We ran r²SCAN+rVV10 on orthorhombic BaCaMgTe3 (space group Cmcm, no. 63) and found that its atomic volume is 34 Å³/atom.
We ran r²SCAN+rVV10 with HSE06 band edges on a substitutional F impurity at the Se site (FSe) in triclinic YPSe3S (space group P-1, no. 2) (Wyckoff 2i, x = 0.08, y = 0.04, z = 0.73, growth conditions giving the defect its lowest formation energy) and found that its formation energy in the +1 charge state with the Fermi level at the valence band maximum is 0.51 eV, its formation energy in the 0 charge state with the Fermi level at the valence band maximum is 1.32 eV and its formation energy in the -1 charge state with the Fermi level at the valence band maximum is 2.52 eV.